Computed values

Formula, Symmetry, System, Functional, Remark, Energy of cleavage [J/m²]
Br1 O1 Ti1, Pmmn, "2D sheet, 1 layer", PBE+D3(BJ), doubtful, 0.3
3R-ZrCl2, -, "2D sheet, 5 layers", PET-OMat-S+D3(BJ) (machine-learned potential), -, 0.3
Ni2STe, R3m, "sheet, 2 layers", PBE+D3(BJ), -, 0.8
Sb2S3, R-3m, "sheet, 3 layers", PBE+D3(BJ), -, 0.4
La1 Te6 Y1, Amm2, "2D sheet, 1 layer", LDA, doubtful, 0.2
Ga2 Se1 Te1, P63mc, "2D sheet, 2 layers", r2SCAN+D3(BJ), -, 0.3
C, R-3m, "2D sheet, 1 layer", r2SCAN+rVV10, -, 0.3
ε-InSe, -, "2D sheet, 2 layers", PET-OMAD-S+D3(BJ) (machine-learned potential), -, 0.5
Ta2ZnS4, P-3m1, "sheet, 1 layer", PBE+D3(BJ), -, 0.6
gamma-HAlO2, Cmc21, "2D sheet, 2 layers", PBE+D3(BJ), -, 1.1
MoSeTe, P-3m1, "sheet, 2 layers", PBE+D3(BJ), -, 0.6
FeSe, P4/nmm, "sheet, 4 layers", rev-vdW-DF2, doubtful, 0.4
orthorhombic GeS, -, "2D sheet, 4 layers", LDA, -, 0.6
In1 P1, P4/nmm, "2D sheet, 4 layers", PBE+D3(BJ), -, 0.9
Bi1 S3 Sb1, C2/m, "2D sheet, 2 layers", LDA, -, 0.4
In2 S1 Se1, Cm, "2D sheet, 2 layers", PBE+D3(BJ), -, 0.3
W2SeTe3, Pm, "sheet, 2 layers", PBE+D3(BJ), -, 0.5
Bi2 Se3 Te3 Y2, Cm, "2D sheet, 1 layer", PBE+D3(BJ), -, 0.4
Br2 Ti1 Zr1, P3m1, "2D sheet, 2 layers", PBE+D3(BJ), -, 0.4
Mo1 Se3 Te1 W1, Pmc21, "2D sheet, 1 layer", optB88-vdW, -, 0.4
Sb4Se3Te3, Pm, "sheet, 2 layers", PBE+D3(BJ), -, 0.5
Mg1 P2 S6 Ti1, C2, "2D sheet, 1 layer", PET-OMat-S (machine-learned potential), not the ground state; doubtful: it includes the strain energy of another functional's geometry, -0.1
Cl3 Y1, C2/m, "2D sheet, 1 layer", r2SCAN+D3(BJ), -, 0.1
Al1 F1 O1, Pmmn, "2D sheet, 2 layers", PBE+D3(BJ), -, 0.3
Mo1 S1 Te1, Cm, "2D sheet, 1 layer", MACE-MPA-0+D3(BJ) (machine-learned potential), -, 0.5
Ge1 P1, C2/m, "2D sheet, 1 layer", PET-OMat-S+D3(BJ) (machine-learned potential), -, 0.4
Bi2 Br1 I5, Cm, "2D sheet, 2 layers", PET-OMAD-S+D3(BJ) (machine-learned potential), -, 0.3
1T-HfS2, -, "2D sheet, 2 layers", LDA, -, 0.2
As2S3, P-1, "sheet, 2 layers", PET-OMAD-S+D3(BJ) (machine-learned potential), -, 0.6
Mo1 S2 Te2 W1, Cm, "2D sheet, 1 layer", r2SCAN+D3(BJ), -, 0.4
AlOCl, Pmmn, "sheet, 1 layer", r2SCAN+D3(BJ), -, 0.2
Ge4 S1 Se3, Pmc21, "2D sheet, 2 layers", rev-vdW-DF2, -, 0.5